Simulation summary

compound; symmetry; system; method; remark; result
K2ScHBr6; P-1; -; r2SCAN + SOC; -; r2SCAN band gap with spin-orbit coupling 3.47 eV
Cu2Sn3; -; (0001) film, about 13 Å thick, with Al for the outermost Sn; r2SCAN; doubtful; electronic DOS in a window of about ±0.2 eV centered on the Fermi energy 0.483 states/eV per atom